Calculated properties

Q: What does PET-OMat-S (machine-learned potential) give for Au3Ag2Sn (space group R32, rhombohedral)?
A: The lowest optical phonon at the zone centre (negative if imaginary) is 41.59 cm⁻¹.

Q: What does sX-LDA give for SbInF6 (space group R-3, rhombohedral) ((0001) plane strained biaxially by -0.75%)?
A: The calculated smallest direct gap is 4.663 eV.